DFT results

PbPd2Sm2 (P4/mbm, tetragonal) was studied in DFT-r2SCAN, where its volume of the unit cell equals 233.8 Å³ and its number of atoms in the cell equals 10. Within DFT-HSE06, Cu4La2P3 (I-4m2, tetragonal) is found to have a volume of the conventional unit cell of 326.8 Å³ and a number of formula units Z of 2. pyrite-type CdS2 was studied in DFT-PBE, where its cell volume equals 265.3 Å³ and its number of formula units Z equals 4. Within r2SCAN+rVV10, TlCsTeS2 (Cmc2_1, orthorhombic) is found to have a cell volume of 646.0 Å³ and a number of atoms in the cell of 20. Within DFT (LDA), KNaH4N2 (Pm) is found to have a cell volume of 85.88 Å³, a number of atoms in the cell of 8 and a volume per atom of 10.74 Å³. Within DFT-r2SCAN, TiTaCN (P-6m2, hexagonal) is found to have a unit cell volume of 85.82 Å³, a number of formula units Z of 2 and a volume per atom of 10.73 Å³. Ca4As2S (I-42d, tetragonal) was studied in DFT-r2SCAN, where its cell volume equals 688.0 Å³ and its number of formula units Z equals 4. IrYCaO6 (P-31c, trigonal) was studied in DFT-r2SCAN, where its volume of the unit cell (Z = 2) equals 246.6 Å³ and its volume per atom equals 13.70 Å³.